r2SCAN meta-GGA predicts that In4CuMg5 [P4/mmm] has an E_hull of 22 meV atom⁻¹, an E_coh of 2.32 eV/atom, a Fermi-level density of states of 0.37 per eV per atom, a bare electronic specific heat coefficient γ of 8.7 mJ/(mol K²) and a crystallographic density D_x of 5.05 g cm⁻³.